Computed values

compound, symmetry, system, method, average volume per atom [Å³ per atom]
orthorhombic ordered Cd0.8Zn0.2S0.4Se0.6, "Imm2, orthorhombic", -, Stillinger-Weber (force field), 25.5
rhombohedral ordered Sc0.5In0.5N, "R-3m, rhombohedral", pressurized to 10 GPa, PET-OMAD-S (machine-learned potential), 11.3